crystal & space group & case & theory & result & observed \\
\hline
KCo$_2$Sb$_2$ & I4/mmm, no. 139 & - & r2SCAN+rVV10 & density 5.68 g/cm³; energy above competing phases 180 meV/atom; cohesive energy 3.39 eV/atom; states at Fermi level 0.38 per eV per atom & - \\
Cs$_3$AlO$_3$ & P2$_1$/c, no. 14 & - & DFT (r2SCAN) & density 4.86 g/cm³; energy above competing phases -6 meV/atom; cohesive energy 4.11 eV/atom & - \\
K$_4$HgO$_3$ & C2/m, no. 12 & - & DFT (r2SCAN) & density 3.80 g/cm³; energy above competing phases 50 meV/atom; cohesive energy 2.68 eV/atom & - \\
NaBiO$_3$ & Pm$\bar{3}$m, no. 221 & - & DFT (r2SCAN) & density 6.58 g/cm³; cohesive energy 3.48 eV/atom; states at Fermi level 0.341 per eV per atom & NaBiO3 (R-3): density 6.5 g/cm³ (given as relative density) \\
Be(BF$_4$)$_2$ & I$\bar{4}$2d, no. 122 & - & DFT (r2SCAN) & density 1.83 g/cm³; energy above competing phases 32 meV/atom; cohesive energy 5.21 eV/atom & - \\
LuSn$_2$NbO$_6$ & R3m, no. 160 & - & DFT (r2SCAN) & density 6.78 g/cm³; energy above competing phases 158 meV/atom; cohesive energy 5.89 eV/atom & - \\
K2LiCoCl6 & Fm-3m & - & r2SCAN+rVV10 & density 2.73 g/cm³; cohesive energy 3.34 eV/atom & - \\
Ir$_2$S$_3$ & Pbcn, no. 60 & non-spin-polarized & DFT-PBE & density 9.98 g/cm³; cohesive energy 5.14 eV/atom & Ir2S3 (Pbcn): density 10.2 g/cm³, cohesive energy 5.06 eV per atom \\